1. K12Hg2BiTe5 in R-3m: r²SCAN+rVV10 net magnetic moment μ 0.00 μB/atom
2. Li6CuF12 in R-3: DFT-r2SCAN net magnetic moment μ 0.05 μB/atom
3. CaAg4MgO4 in P-1: DFT-r2SCAN (remark: the magnetic order is undecided) net magnetic moment μ 0.00 μB/atom
4. MnS2 in R-3m: TM net magnetic moment μ 0.98 μB/atom
5. Tl2OsCl2F4 in C2/m: DFT-r2SCAN net magnetic moment μ 0.00 μB/atom
6. Ti2SnO6 in P21/c: DFT-r2SCAN net magnetic moment μ 0.00 μB/atom
7. FeRh4CuGa2 in P4/mmm: DFT-r2SCAN net magnetic moment μ 0.61 μB/atom
8. RbZn2MnCl8 in P-1: r²SCAN+U+rVV10 net magnetic moment μ 0.33 μB/atom
9. KNaCuAsSe4 in I-4: r²SCAN+rVV10 net magnetic moment μ 0.00 μB/atom
10. V7Co in I4/mmm: DFT-r2SCAN net magnetic moment μ 0.01 μB/atom
11. TlCuGaF6 in C2: DFT-r2SCAN net magnetic moment μ 0.11 μB/atom
12. CuAlNF in I-42d: DFT-r2SCAN net magnetic moment μ 0.00 μB/atom
13. Ta5V in Cmmm: DFT-r2SCAN net magnetic moment μ 0.00 μB/atom
14. OsGe in P213: DFT-r2SCAN net magnetic moment μ 0.00 μB/atom
15. KNi(SO4)F in Pna21: r²SCAN+U net magnetic moment μ 0.00 μB/atom
16. NiF4 in C2/m: r²SCAN+U+rVV10 net magnetic moment μ 0.40 μB/atom
17. 1T-MnSe2 in P-3m1, +2.25% biaxial strain in the (0001) plane, other dimensions held: MS-PBEl net magnetic moment μ 1.01 μB/atom [experiment: MnSe2 (P-3m1): saturation moment per atom = 1.3 μB (monolayer, film, approximate, MBE-grown on GaSe-seeded GaAs)]
18. ZnFeIrO6 in P-31c: DFT-r2SCAN net magnetic moment μ 0.00 μB/atom
19. cubic GaV4S8: DFT-PBEsol net magnetic moment μ 0.00 μB/atom [experiment: saturation moment per atom = 0.062 μB]
20. Y2SeS2 in P-3m1: DFT-r2SCAN net magnetic moment μ 0.00 μB/atom
21. AgNiRhCl6 in P-31m: vdW-DF-cx net magnetic moment μ 0.22 μB/atom
22. Hf2Pd3Zn in P4mm: DFT-r2SCAN net magnetic moment μ 0.00 μB/atom
23. Ga2PbTe in I-42d: r²SCAN+rVV10 net magnetic moment μ 0.00 μB/atom
24. Zr4AlC2 in P63/mmc: DFT-r2SCAN net magnetic moment μ 0.00 μB/atom